{"formula": "Zr0.767Ti0.233S3", "sg": "P2_1/m, no. 11", "case": "substitutionally disordered alloy", "xc": "r2SCAN+rVV10", "mean nearest neighbour distances (Ti–S) [Å]": 2.54, "mean nearest neighbour distances (Zr–S) [Å]": 2.64}
{"formula": "ZnSi0.125Ge0.875N2", "sg": "Pna21", "case": "random alloy", "xc": "DFT (r2SCAN)", "mean nearest neighbour distances (Si–N) [Å]": 1.76, "mean nearest neighbour distances (Ge–N) [Å]": 1.86}